Calculated properties

## ordered K0.5Li0.5NdMo2O8 (space group #15)
r²SCAN results
field gradient Vzz (K): -2.52 ×10²¹ V/m²
field gradient's asymmetry (K): 0.53
quadrupole coupling size (K): 3.67 MHz
highest NQR line (K): 1.92 MHz
field gradient Vzz (Li): 0.15 ×10²¹ V/m²
field gradient's asymmetry (Li): 0.28

## Ag2ScInO4 (space group #164), temp. 600 K
r²SCAN results
lattice thermal conductivity (a): 8.2 W/(m K)
lattice thermal conductivity (b): 8.2 W/(m K)
lattice thermal conductivity (c): 11 W/(m K)

## WCu3Al2 (space group #194)
SevenNet-0 (machine-learned potential) results
volume: 13.4 Å³ per atom

## Ca2Ni15Zn2 (space group #166)
r²SCAN results
magnetisation: 0.35 T
spin polarisation at Fermi level: -65 %

## Pd2InTe (space group #14)
r²SCAN results
volume: 21.0 Å³ per atom

## CuPd2Te2 (space group #72)
r²SCAN results
mean Bader basin volume (Cu): 12.2 Å³
mean Bader basin volume (Pd): 18.4 Å³
mean Bader basin volume (Te): 24.4 Å³

## Sn5Te6 (space group #166), (0001) slab, outermost layer Te, subsurface Sn
r2SCAN+rVV10 results
outer atoms move out from slab middle (Te): -0.03 Å

## SnGe2SiS8 (space group P-4)
PBEsol+D3(BJ) results
calculated smallest direct gap: 2.323 eV